Calculated properties

LaAlO3 (Imma) by vdW-DF => cell volume V (20 atoms) 230.3 Å³
CsCl-type PdLi (Pm-3m, no. 221) by r²SCAN+rVV10 => cell volume 25.52 Å³, number of formula units Z 1, volume per atom 12.76 Å³
CoS2 (Pa-3) by r2SCAN => volume of the unit cell 168.6 Å³, number of formula units Z 4
Pt2Pd4AsTe11 (P-3m1, no. 164) by r2SCAN => unit-cell volume (Z = 2) 888.1 Å³
β-RhLiO2 by PBE => unit-cell volume (64 atoms) 629.1 Å³
AgK2SbO4 (I-4, no. 82) by r2SCAN => volume of the conventional unit cell (16 atoms) 291.2 Å³
Rb3TaSe3Te (Cmc21) by PET-OMAD-S+D3(BJ) (machine-learned potential) => conventional cell volume 1083 Å³, number of atoms in the cell 32, volume per atom 33.85 Å³
CaCd2S3 (Cmmm) by PBE+D3 => volume of the unit cell 293.2 Å³, number of formula units Z 2